Simulation summary

Task: estimate the r²SCAN result for the (010) face of IrSnAuS$_{3}$ [Cmcm] (outermost layer Au, subsurface Sn).
Answer: direction-averaged surface stress (tensile positive) -2.2 N/m

Task: estimate the r²SCAN result for the (100) face of In$_{2}$GeS$_{4}$ [C2/m] (outermost layer half a layer of Ge, subsurface S).
Answer: direction-averaged surface stress (tensile positive) 0.2 N/m

Q: What does r²SCAN give for the (0001) face of Zr$_{6}$CN [P-31c] (outermost layer half a layer of N, subsurface 3 Zr)?
A: The direction-averaged surface stress (tensile positive) is 1.2 N/m.

Q: What does r²SCAN give for the (10-11) surface of YRh5 [P6/mmm] (ending in half a plane of Rh over Rh and YRh2)?
A: The direction-averaged surface stress (tensile positive) is 1.7 N/m.

Task: estimate the r²SCAN result for the (001) face of SnInAu$_{2}$ [Pmmn] (outermost layer Sn, subsurface 2 Au).
Answer: direction-averaged surface stress (tensile positive) 0.5 N/m

Task: estimate the r²SCAN result for the (01-12) face of Mg$_{9}$Ca$_{2}$Ba [R-3m] (outermost layer 3 Mg, subsurface Ca).
Answer: direction-averaged surface stress (tensile positive) 0.2 N/m

Q: What does r²SCAN give for the (010) surface of Sr2PbO4 [Pbam] (ending in O over Sr)?
A: The direction-averaged surface stress (tensile positive) is -0.1 N/m.

Q: What does r²SCAN give for the (10-10) surface of ErZnAl [P63/mmc] (ending in ZnAl over 2 Er)?
A: The direction-averaged surface stress (tensile positive) is 2.3 N/m.

Task: estimate the r²SCAN result for the (20-1) surface of CoRh2Se4 [C2/m] (ending in Se over Rh, Se and Co).
Answer: direction-averaged surface stress (tensile positive) 0.8 N/m

Task: estimate the r²SCAN result for the (001) face of Ti$_{5}$Ge$_{4}$ [Pnma] (outermost layer 2 Ti, subsurface 2 Ti and Ge).
Answer: direction-averaged surface stress (tensile positive) 0.6 N/m

Q: What does r²SCAN give for the (10-11) face of NiGe (nickel monogermanide) [P6$_{3}$/mmc] (outermost layer half a layer of Ni, subsurface Ge)?
A: The direction-averaged surface stress (tensile positive) is -0.7 N/m.

Q: What does r²SCAN give for the (010) surface of Rb3AuPb4 [Pmmn] (ending in half a plane of Rb over Pb) (remark: The ionisation energy lies outside the usual range, so it may be wrong)?
A: The direction-averaged surface stress (tensile positive) is 0.1 N/m.

Task: estimate the r²SCAN result for the (10-10) face of Y$_{3}$As$_{2}$P [P-3m1] (outermost layer Y (out of YAs), subsurface As (out of YAs) and YP).
Answer: direction-averaged surface stress (tensile positive) -0.6 N/m

Task: estimate the r²SCAN result for the (100) surface of TiPdSi [Pnma] (ending in Ti over Pd).
Answer: direction-averaged surface stress (tensile positive) -1.1 N/m

Q: What does r²SCAN give for the (010) face of Mg$_{2}$Y$_{4}$C [Cmmm] (outermost layer Mg, subsurface Y)?
A: The direction-averaged surface stress (tensile positive) is 0.1 N/m.

Task: estimate the r²SCAN result for the (10-10) face of Ir (iridium) [P6$_{3}$/mmc] (outermost layer Ir, subsurface 2 Ir).
Answer: direction-averaged surface stress (tensile positive) 4.2 N/m